{"compound": "Sr3Ca12La", "space_group": "P4/mmm", "method": "r2SCAN meta-GGA", "magnetic moment per formula unit [μB]": 0.00}
{"compound": "Sn2Sb2O5", "space_group": "P21/c", "method": "r2SCAN+rVV10", "magnetic moment per formula unit [μB]": 0.00}
{"compound": "GaCo3Mn2S8", "space_group": "R-3m, #166", "method": "HSE06 hybrid DFT", "remark": "not the ground state", "magnetic moment per formula unit [μB]": 10.00}
{"compound": "MgCa3O4", "space_group": "Pm-3m, #221", "method": "r2SCAN meta-GGA", "magnetic moment per formula unit [μB]": 0.00}
{"compound": "CoGeS4", "space_group": "P-1, #2", "method": "r2SCAN+rVV10", "magnetic moment per formula unit [μB]": 0.00}
{"compound": "SnFeSe2", "space_group": "P21/m, #11", "method": "DFT (PBE)", "magnetic moment per formula unit [μB]": 0.00}
{"compound": "Co2Hf2SbAs", "space_group": "P-4m2, #115", "method": "r2SCAN meta-GGA", "magnetic moment per formula unit [μB]": 0.00}
{"compound": "alpha-sodium metavanadate", "space_group": "C2/c, #15", "method": "r2SCAN meta-GGA", "magnetic moment per formula unit [μB]": 0.00}